Task: estimate the DFT-r2SCAN result for Cs3K2UO6 (C2/m).
Answer: calculated band gap in the presence of spin-orbit coupling 0.00 eV

Task: estimate the DFT-r2SCAN result for KYbS2 (R-3m, #166).
Answer: calculated band gap in the presence of spin-orbit coupling 0.00 eV

Task: estimate the DFT-r2SCAN result for Ti5NbIr6 (Immm, #71).
Answer: calculated band gap in the presence of spin-orbit coupling 0.00 eV

Q: What does DFT-r2SCAN give for Cu2Au5In (I4/mmm, #139)?
A: The calculated band gap in the presence of spin-orbit coupling is 0.00 eV.

Task: estimate the DFT-r2SCAN result for Sc7Au2Te2 (Imm2, #44).
Answer: calculated band gap in the presence of spin-orbit coupling 0.00 eV

Task: estimate the DFT-r2SCAN result for SnV3S6 (P6322, #182).
Answer: calculated band gap in the presence of spin-orbit coupling 0.00 eV

Task: estimate the DFT-HSE06 result for a random alloy of MgSi0.75Ge0.25N2 (Pna21).
Answer: calculated band gap in the presence of spin-orbit coupling 5.18 eV, calculated direct band gap 5.53 eV and calculated band gap bowing parameter 0.37 eV

Task: estimate the DFT-r2SCAN result for LaIrIn (P-62m, #189).
Answer: calculated band gap in the presence of spin-orbit coupling 0.00 eV